Simulation summary

Calculations on Ti2HfBeMg2Lu2O12 (I41/acd, no. 142) with DFT-r2SCAN yield a M_tot of 0.00 μB per formula unit.

With r²SCAN+U, we obtain for the niobium tungsten molybdenum oxide Nb8WMo7O32 (Fmm2, no. 42) a M_tot of 1.00 μB per formula unit.

Calculations on 1T-TiLiSe2 with r²SCAN+rVV10 (remark: the magnetic order is undecided) yield a M_tot of 0.99 μB per formula unit.

With DFT-r2SCAN, we obtain for In4SrBa4RaNOF25 (Pm, no. 6) a M_tot of 0.00 μB per formula unit.